Computed values

| Crystal | Space group | Case | Method | Remark | Result |
|---|---|---|---|---|---|
| KGdZnTe3 | Cmcm | - | r2SCAN+rVV10 | - | mean spins with what they induce (Gd) 7 μB |
| a-La₁₈.₁₈Si₁₈.₁₈O₆₃.₆₄ (at.%) | - | S on the O site (S_{O}), averaged over sites | r²SCAN | the same calculation in HSE06 failed its lab check; a learned potential made the glass | transition level above valence band (+2/+1) 1.54 eV; transition level above valence band (+1/0) 0.60 eV; transition level above valence band (0/-1) 4.67 eV; transition level above valence band (+2/0) 1.07 eV |
| Tl2TeI2Cl4 | I4/m | - | r2SCAN+rVV10 | - | highest phonon frequency 271 cm-1; mean phonon frequency 98 cm-1; Debye temperature of the mean phonon frequency 189 K; widest phonon gap 35 cm-1; zero point energy 18.3 meV/atom; isochoric specific heat at 298 K 0.234 J/(g K) |
| Ba₅Bi₂O₉(O₂) | C2, no. 5 | - | r2SCAN + spin-orbit coupling | - | valence spin splitting 0.00 meV; conduction spin splitting 0.00 meV |